Calculated properties

r2SCAN meta-GGA run on CoSi2 on InAs(001) finished: interfacial energy σ = 1.61 J m⁻²
r2SCAN meta-GGA run on Mg-Pd-Pt compound MgPdPt (space group P6₃/mmc, hexagonal) finished: L* (CIELAB colour) = 80, redness (a*) = -2, b* coordinate in CIELAB colour space = 2, chroma (C*ab) = 3